When Pca21 ZrO2(100) on I4/mmm Ba2ZrS4(001) is calculated with r2SCAN+rVV10, the separation work is 0.93 J m⁻², the shortest interatomic distance across the interface is 2.69 Å and the interface dipole (ID) is 1.61 eV. We ran r2SCAN+rVV10 on an orthorhombic ZrGe$_{2}$(010)/B2 HoMg(100) junction and found that its separation work is 3.68 J m⁻², its shortest interatomic distance across the interface is 2.95 Å and its Φ(film) − Φ(substrate) is 2.26 eV. When an orthorhombic OsP$_{2}$(101)/rock-salt LiI(100) junction is calculated with r2SCAN+rVV10, the separation work is 0.513 J m⁻², the shortest interatomic distance across the interface is 2.65 Å and the interface dipole (ID) is 1.20 eV. When an orthorhombic Nb$_{2}$B$_{3}$(010)/orthorhombic SrZnO$_{2}$(101) junction is calculated with r2SCAN+rVV10 (remark: this method failed a lab check: work of separation), the separation work is 2.54 J m⁻².